Calculated properties

Y2CdS4 thiospinel, evaluated at temperature T = 300 K
functional: r2SCAN+rVV10
frequency below which heat is carried (50%): 31 cm-1
frequency below which heat is carried (90%): 112 cm-1

TbB (R-3m)
functional: r2SCAN+rVV10
bulk modulus: 80 GPa

HfRuIrAl (F-43m), electrons
functional: HSE06 + spin-orbit coupling
Seebeck coefficient at 300 K (doping 1e+18 per cm³): -615 μV/K
Seebeck coefficient at 300 K (doping 1e+19 per cm³): -417 μV/K
Seebeck coefficient at 300 K (doping 1e+20 per cm³): -223 μV/K
Seebeck coefficient at 300 K (doping 1e+21 per cm³): -56 μV/K

Ga2AlNP2 (I-4m2), under uniaxial strain of -1.5% in the [001] direction
functional: r2SCAN+rVV10
calculated band gap: 1.17 eV